Computed values

Formula  Theory  Conventional cell volume [Å³]  Number of atoms in the cell  Volume per atom [Å³]
Heusler MgPd₂In  hybrid DFT (HSE06)  267.2  16  16.70